Computed values

Calculations on AgCr2S4 [P2/m] with r2SCAN with spin–orbit coupling yield an orbital magnetic moment of silver with spins along the b axis of 0.013 μ_B.

Calculations on TlCu$_{2}$TcCl$_{8}$ [P$\bar{1}$, triclinic] with r2SCAN+U+rVV10 yield an EFG tensor eigenvalue V$_{zz}$ for Tl of -12.2 ×10²¹ V/m², an EFG asymmetry parameter η at the Tl site of 0.20, an EFG tensor eigenvalue V$_{zz}$ for Cu of -6.32 ×10²¹ V/m², an EFG asymmetry parameter η at the Cu site of 0.38, an unsigned quadrupole coupling constant (QCC) of Cu of 33.6 MHz and a highest zero-field quadrupole resonance frequency of the Cu nuclei of 17.2 MHz.

Calculations on Na$_{2}$Li$_{2}$NpO$_{4}$ [C2/m, monoclinic] with r²SCAN yield an effective mass of electrons of 5.60 m₀.

With HSE06, we obtain for As incorporated on the Si sublattice next to N incorporated on the O sublattice in quartz (SiO$_{2}$) [P3$_{2}$21, trigonal] (remark: the host may rearrange around As_Si–N_O(-2)) a (0/2-) level relative to the valence band maximum of 5.99 eV and a (0/2-) level's depth below the conduction band minimum of 1.80 eV.

With PBEsol, we obtain for Cu$_{2}$ScInS$_{3}$Te [P1, triclinic] a m$_{h}$* (harmonic average over directions) of 0.323 m₀, a Voigt–Reuss–Hill shear modulus of 20.20 GPa, a Hill-averaged Young's modulus of 53.99 GPa, a highest Γ-point phonon frequency of the simulation cell of 361.4 cm⁻¹, a Poisson's ratio from the Hill-averaged bulk and shear moduli of 0.337 and a polycrystalline longitudinal sound velocity of 4.088 km/s.

Calculations on a (010)-oriented surface of Y$_{2}$S$_{2}$Se [Immm, orthorhombic] (10.7 Å film) with PBEsol yield a surface ionization potential (IP) of 5.73 eV.

With r2SCAN with spin–orbit coupling, we obtain for Mg$_{3}$HgO$_{4}$ [Cmmm, orthorhombic] (remark: The undoped crystal's own electrons and holes change the coefficient by 10 μV/K or more up to 10¹⁸ per cm³ at 900 K, and the second set's often at heavier doping and lower temperature too. Those values hang on the gap, and on giving electrons and holes the same relaxation time. r2SCAN usually makes a gap too narrow. HSE06 gives these bands a gap of 2.09 eV) a carrier concentration n = p in the undoped material at 900 K of 5.1e+16 cm⁻³.

With r2SCAN+rVV10, we obtain for a (0001)-oriented surface of ZrP$_{2}$O$_{6}$F$_{2}$ [P$\bar{3}$m1, trigonal] (outermost layer F, subsurface P) a surface formation energy of 0.15 J/m^2.

Calculations on PbCd4Se5 [Imm2] with r²SCAN yield a lattice constant a of 4.370 Å, a unit-cell parameter b of 22.67 Å, a lattice parameter c of 6.207 Å, a D$_{calc}$ of 5.679 g/cm^3 and a mean nearest-neighbor separation of 2.682 Å.

With r2SCAN+U, we obtain for W$_{17}$O$_{47}$ [P2/m, monoclinic] (remark: the magnetic order is undecided) a total magnetic moment per atom of 0.03 Bohr magnetons per atom.

Calculations on Ba2LaSbO6 [C2/m] (at 300 K) with r²SCAN yield a Λ$_{median}$ of heat-carrying phonons of 2.3 nm, a median heat-carrier speed of 2.2 km/s and a median lifetime of heat-carrying phonons of 1.3 ps.

With r²SCAN, we obtain for MnRuPtZn [F-43m] a log-log slope of magnetic moment versus volume of 0.74 and a bulk modulus B of 198 GPa.